{"formula": "Sc5Sb4Se", "sg": "No. 71", "xc": "r2SCAN+rVV10", "volume of the conventional unit cell [Å³]": 483.2, "number of formula units Z": 2, "volume per atom [Å³]": 24.16}
{"formula": "Mg2Cd3Se2Te3", "sg": "No. 44", "xc": "r2SCAN", "volume of the conventional unit cell (20 atoms) [Å³]": 637.3}
{"formula": "sillenite-type Bi12GeO20", "xc": "rev-vdW-DF2", "volume of the conventional unit cell (66 atoms) [Å³]": 1060}
{"formula": "Pb4V2O4(Se2O5)(SeO3)4", "sg": "No. 43", "xc": "PBEsol", "volume of the conventional unit cell (Z = 8) [Å³]": 3973}